Simulation summary

When SrP<sub>2</sub>F<sub>12</sub> (space group No. 115) is calculated with r2SCAN+rVV10 shifted to the HSE06 gap, the n<sub>∞</sub> is 1.36, the electronic contribution to the dielectric constant is 1.86, the refractive index at 589 nm is 1.37, the long-wavelength Δn is 0.002, the 589 nm birefringence is 0.002 and the Abbe coefficient is 140.
When PbHF<sub>3</sub> (space group No. 11) is calculated with r2SCAN shifted to the HSE06 gap, the n<sub>∞</sub> is 1.73, the electronic contribution to the dielectric constant is 3.01, the refractive index at 589 nm is 1.76, the long-wavelength Δn is 0.057, the 589 nm birefringence is 0.059 and the Abbe coefficient is 43.
We ran r2SCAN+rVV10 shifted to the HSE06 gap on Ba<sub>2</sub>SiAs<sub>2</sub> (space group No. 14) and found that its n<sub>∞</sub> is 3.12, its electronic contribution to the dielectric constant is 9.73, its refractive index at 589 nm is 3.44, its long-wavelength Δn is 0.374, its 589 nm birefringence is 1.536 and its direct absorption onset at α = 1 μm⁻¹ is 1.17 eV.
When CoInTeO6 (space group P312) is calculated with r2SCAN+U shifted to the HSE06 gap, the n<sub>∞</sub> is 2.09, the electronic contribution to the dielectric constant is 4.37, the refractive index at 589 nm is 2.15, the long-wavelength Δn is 0.125, the 589 nm birefringence is 0.142 and the Abbe coefficient is 24.
We ran r2SCAN shifted to the HSE06 gap on AlAg<sub>2</sub>CaF<sub>8</sub> (space group No. 10) and found that its n<sub>∞</sub> is 2.07, its electronic contribution to the dielectric constant is 4.28, its refractive index at 589 nm is 1.39, its long-wavelength Δn is 1.332, its 589 nm birefringence is 0.824 and its direct absorption onset at α = 1 μm⁻¹ is 1.01 eV.
We ran r2SCAN+rVV10 shifted to the HSE06 gap on AlCsP<sub>2</sub>Se<sub>7</sub> (space group No. 5) and found that its n<sub>∞</sub> is 2.43, its electronic contribution to the dielectric constant is 5.93, its refractive index at 589 nm is 2.66, its long-wavelength Δn is 0.240, its 589 nm birefringence is 0.383 and its direct absorption onset at α = 1 μm⁻¹ is 2.49 eV.
When CrFeLi<sub>4</sub>O<sub>6</sub> (space group No. 1) is calculated with r2SCAN+U shifted to the HSE06 gap, the n<sub>∞</sub> is 2.30, the electronic contribution to the dielectric constant is 5.28, the refractive index at 589 nm is 2.56, the long-wavelength Δn is 0.411, the 589 nm birefringence is 0.567 and the direct absorption onset at α = 1 μm⁻¹ is 2.35 eV.
When IrK<sub>2</sub>Cs<sub>2</sub>O<sub>4</sub> (space group No. 12) is calculated with r2SCAN shifted to the HSE06 gap, the n<sub>∞</sub> is 1.91, the electronic contribution to the dielectric constant is 3.63, the refractive index at 589 nm is 2.00, the long-wavelength Δn is 0.226, the 589 nm birefringence is 0.273 and the direct absorption onset at α = 1 μm⁻¹ is 2.40 eV.
We ran r2SCAN+U+rVV10 shifted to the HSE06 gap on CrIn<sub>2</sub>Tl<sub>2</sub>Cl<sub>6</sub> (space group No. 12) and found that its n<sub>∞</sub> is 2.03, its electronic contribution to the dielectric constant is 4.12, its refractive index at 589 nm is 2.12, its long-wavelength Δn is 0.080, its 589 nm birefringence is 0.112 and its direct absorption onset at α = 1 μm⁻¹ is 2.55 eV.
We ran r2SCAN+rVV10 shifted to the HSE06 gap on CaSeBr (space group C2/m) and found that its n<sub>∞</sub> is 2.13, its electronic contribution to the dielectric constant is 4.53, its refractive index at 589 nm is 2.24, its long-wavelength Δn is 0.277, its 589 nm birefringence is 0.413 and its direct absorption onset at α = 1 μm⁻¹ is 3.35 eV.
When C<sub>8</sub>H<sub>18</sub>N<sub>2</sub>NiS<sub>2</sub> (space group No. 7) is calculated with r2SCAN+rVV10 shifted to the HSE06 gap, the n<sub>∞</sub> is 1.75, the electronic contribution to the dielectric constant is 3.05, the refractive index at 589 nm is 1.78, the long-wavelength Δn is 0.138, the 589 nm birefringence is 0.155 and the Abbe coefficient is 35.
We ran r2SCAN+rVV10 shifted to the HSE06 gap on NaZn<sub>2</sub>(SO<sub>3</sub>)<sub>2</sub>(OH)·H<sub>2</sub>O (space group No. 2) and found that its n<sub>∞</sub> is 1.69, its electronic contribution to the dielectric constant is 2.87, its refractive index at 589 nm is 1.71, its long-wavelength Δn is 0.092, its 589 nm birefringence is 0.097 and its Abbe coefficient is 52.
We ran r2SCAN+rVV10 shifted to the HSE06 gap on NbAg<sub>3</sub>S<sub>4</sub> (space group No. 215) and found that its n<sub>∞</sub> is 2.34, its electronic contribution to the dielectric constant is 5.49, its refractive index at 589 nm is 2.52, its Abbe coefficient is 8.5, its direct absorption onset at α = 1 μm⁻¹ is 2.91 eV and its calculated E<sub>onset</sub> − E<sub>g</sub> is 0.35 eV.
When NaZn2BO4 (space group I-42m) is calculated with r2SCAN shifted to the HSE06 gap, the n<sub>∞</sub> is 1.77, the electronic contribution to the dielectric constant is 3.13, the refractive index at 589 nm is 1.79, the long-wavelength Δn is 0.021, the 589 nm birefringence is 0.021 and the Abbe coefficient is 46.
We ran r2SCAN+rVV10 shifted to the HSE06 gap on DySI (space group No. 59) and found that its n<sub>∞</sub> is 2.18, its electronic contribution to the dielectric constant is 4.75, its refractive index at 589 nm is 2.29, its long-wavelength Δn is 0.095, its 589 nm birefringence is 0.121 and its Abbe coefficient is 15.
We ran r2SCAN shifted to the HSE06 gap on Na3AlB4O9 (space group P21/m) and found that its n<sub>∞</sub> is 1.54, its electronic contribution to the dielectric constant is 2.37, its refractive index at 589 nm is 1.55, its long-wavelength Δn is 0.041, its 589 nm birefringence is 0.042 and its Abbe coefficient is 80.
We ran r2SCAN shifted to the HSE06 gap on Gd3Mg2Sb3O14 (space group R-3m) and found that its n<sub>∞</sub> is 1.92, its electronic contribution to the dielectric constant is 3.67, its refractive index at 589 nm is 1.95, its long-wavelength Δn is 0.010, its 589 nm birefringence is 0.011 and its Abbe coefficient is 44.
We ran r2SCAN shifted to the HSE06 gap on Ca<sub>2</sub>SiB<sub>2</sub>O<sub>7</sub> (space group No. 113) and found that its n<sub>∞</sub> is 1.70, its electronic contribution to the dielectric constant is 2.88, its refractive index at 589 nm is 1.71, its long-wavelength Δn is 0.012, its 589 nm birefringence is 0.012 and its Abbe coefficient is 79.
When TlCsCl<sub>2</sub> (space group No. 166) is calculated with r2SCAN+rVV10 shifted to the HSE06 gap, the n<sub>∞</sub> is 1.79, the electronic contribution to the dielectric constant is 3.22, the refractive index at 589 nm is 1.84, the long-wavelength Δn is 0.014, the 589 nm birefringence is 0.016 and the Abbe coefficient is 27.
We ran r2SCAN shifted to the HSE06 gap on Li3TaO4 (space group P2/c) and found that its n<sub>∞</sub> is 1.91, its electronic contribution to the dielectric constant is 3.64, its refractive index at 589 nm is 1.94, its long-wavelength Δn is 0.019, its 589 nm birefringence is 0.020 and its Abbe coefficient is 43.
We ran r2SCAN+U+rVV10 shifted to the HSE06 gap on MnPb<sub>2</sub>O<sub>2</sub>Cl<sub>2</sub> (space group No. 12) and found that its n<sub>∞</sub> is 2.14, its electronic contribution to the dielectric constant is 4.59, its refractive index at 589 nm is 2.22, its long-wavelength Δn is 0.053, its 589 nm birefringence is 0.060 and its Abbe coefficient is 18.
We ran r2SCAN+rVV10 shifted to the HSE06 gap on C<sub>14</sub>H<sub>14</sub>Cu<sub>2</sub>I<sub>2</sub>N<sub>4</sub> (space group No. 15) and found that its n<sub>∞</sub> is 1.98, its electronic contribution to the dielectric constant is 3.92, its refractive index at 589 nm is 2.45, its long-wavelength Δn is 0.370, its 589 nm birefringence is 0.849 and its direct absorption onset at α = 1 μm⁻¹ is 2.11 eV.
When U<sub>2</sub>LiRbSe<sub>5</sub> (space group No. 140) is calculated with r2SCAN+rVV10 shifted to the HSE06 gap, the n<sub>∞</sub> is 2.95, the electronic contribution to the dielectric constant is 8.68, the refractive index at 589 nm is 2.70, the long-wavelength Δn is 0.653, the 589 nm birefringence is 0.041 and the direct absorption onset at α = 1 μm⁻¹ is 1.14 eV.
When NiK<sub>2</sub>I<sub>2</sub>Br<sub>2</sub> (space group No. 69) is calculated with r2SCAN+U+rVV10 shifted to the HSE06 gap, the n<sub>∞</sub> is 1.86, the electronic contribution to the dielectric constant is 3.47, the refractive index at 589 nm is 1.97, the long-wavelength Δn is 0.259, the 589 nm birefringence is 0.395 and the direct absorption onset at α = 1 μm⁻¹ is 2.59 eV.
When C12H16NiS8 (space group P1) is calculated with r2SCAN+rVV10 shifted to the HSE06 gap, the n<sub>∞</sub> is 3.44, the electronic contribution to the dielectric constant is 11.9, the refractive index at 589 nm is 1.92, the long-wavelength Δn is 3.231, the 589 nm birefringence is 0.564 and the direct absorption onset at α = 1 μm⁻¹ is 0.34 eV.
We ran r2SCAN+rVV10 shifted to the HSE06 gap on ZrInKCl<sub>6</sub> (space group No. 163) and found that its n<sub>∞</sub> is 1.87, its electronic contribution to the dielectric constant is 3.51, its refractive index at 589 nm is 1.95, its long-wavelength Δn is 0.026, its 589 nm birefringence is 0.026 and its Abbe coefficient is 13.
When ZnCd<sub>2</sub>O<sub>3</sub> (space group No. 44) is calculated with r2SCAN shifted to the HSE06 gap, the n<sub>∞</sub> is 2.27, the electronic contribution to the dielectric constant is 5.18, the refractive index at 589 nm is 2.17, the long-wavelength Δn is 0.035, the 589 nm birefringence is 0.033 and the direct absorption onset at α = 1 μm⁻¹ is 1.27 eV.
When UTl<sub>2</sub>OF<sub>5</sub> (space group No. 107) is calculated with r2SCAN+rVV10 shifted to the HSE06 gap, the n<sub>∞</sub> is 1.76, the electronic contribution to the dielectric constant is 3.09, the refractive index at 589 nm is 1.78, the long-wavelength Δn is 0.062, the 589 nm birefringence is 0.065 and the Abbe coefficient is 43.
When Rh2S2BrCl (space group Cm) is calculated with r2SCAN+rVV10 shifted to the HSE06 gap, the n<sub>∞</sub> is 2.92, the electronic contribution to the dielectric constant is 8.51, the refractive index at 589 nm is 3.41, the long-wavelength Δn is 0.542, the 589 nm birefringence is 0.669 and the direct absorption onset at α = 1 μm⁻¹ is 2.20 eV.
We ran r2SCAN+rVV10 shifted to the HSE06 gap on C<sub>8</sub>H<sub>28</sub>Cl<sub>8</sub>N<sub>4</sub>O<sub>2</sub>Sn (space group No. 2) and found that its n<sub>∞</sub> is 1.70, its electronic contribution to the dielectric constant is 2.89, its refractive index at 589 nm is 1.72, its long-wavelength Δn is 0.020, its 589 nm birefringence is 0.022 and its Abbe coefficient is 44.
We ran r2SCAN+rVV10 shifted to the HSE06 gap on ZrPu<sub>2</sub>Rb<sub>2</sub>S<sub>6</sub> (space group No. 12) and found that its n<sub>∞</sub> is 2.26, its electronic contribution to the dielectric constant is 5.13, its refractive index at 589 nm is 2.48, its long-wavelength Δn is 0.323, its 589 nm birefringence is 0.538 and its direct absorption onset at α = 1 μm⁻¹ is 2.31 eV.
When K2ThSb2O6 (space group P-3m1) is calculated with r2SCAN+rVV10 shifted to the HSE06 gap, the n<sub>∞</sub> is 1.82, the electronic contribution to the dielectric constant is 3.31, the refractive index at 589 nm is 1.86, the long-wavelength Δn is 0.078, the 589 nm birefringence is 0.094 and the Abbe coefficient is 25.